First-principles data

When Nb<sub>6</sub>VSn [#200] is calculated with r2SCAN, the unit cell volume (8 atoms) is 143.6 Å³.
When Ba<sub>2</sub>Zn<sub>4</sub>Bi<sub>3</sub>P [#21] is calculated with r²SCAN+SOC, the unit-cell volume is 529.8 Å³ and the number of formula units Z is 2.
We ran PET-OMat-S (machine-learned potential) on ordered In<sub>0.5</sub>Ga<sub>0.5</sub>Se [#227] and found that its cell volume is 1552 Å³, its number of atoms in the cell is 64 and its volume per atom is 24.24 Å³.
When La<sub>2</sub>Y<sub>3</sub>LuO<sub>9</sub> [#156] is calculated with SevenNet-0 (machine-learned potential), the volume of the conventional unit cell is 218.8 Å³, the number of formula units Z is 1 and the volume per atom is 14.59 Å³.